Simulation summary

| Compound | Space group | Theory | Remark | Result |
|---|---|---|---|---|
| Li2RaGeSe4 | I-42m | HSE06 hybrid DFT | - | cell volume 428.9 Å³; number of atoms in the cell 16 |
| NiSc$_2$O$_4$ | P$\bar{1}$ | r2SCAN+U | - | conventional cell volume 694.3 Å³; number of atoms in the cell 63 |
| Sr$_2$Pt$_4$Ge$_3$Si | P$\bar{4}$m2 | r2SCAN meta-GGA | - | cell volume 193.6 Å³; number of formula units Z 1 |
| InVTe3 | P21/m | r2SCAN+rVV10 | - | unit cell volume (20 atoms) 612.6 Å³ |
| Nb2W4IrPt | Pm | DFT-LDA | - | cell volume V (8 atoms) 124.6 Å³ |
| Ba3PtN | Pm-3m | vdW-DF2 | - | unit cell volume 169.0 Å³; number of atoms in the cell 5 |
| MgZnGeO$_4$ | Imma | WC | - | unit cell volume 290.2 Å³; number of atoms in the cell 28 |
| InGa$_3$N$_2$As$_2$ | Pm | DFT (PBEsol) | - | unit cell volume 139.2 Å³; number of formula units Z 1 |
| Ag$_2$Al$_2$SeS$_3$ | C2 | r2SCAN meta-GGA | - | unit cell volume 352.2 Å³; number of atoms in the cell 16 |
| Hg$_4$Te$_3$Se | Pm | r2SCAN+D3(BJ) | - | volume of the unit cell 255.1 Å³; number of formula units Z 1 |
| SrMo6S8 | R-3 | r2SCAN meta-GGA | doubtful: the cell's symmetry or starting geometry may have kept it from a lower structure | unit cell volume (hexagonal axes, Z = 3) 868.5 Å³; volume per atom 19.30 Å³ |
| CsTlHg$_2$S$_4$ | I222 | HSE06 hybrid DFT | - | volume of the unit cell (Z = 2) 524.5 Å³ |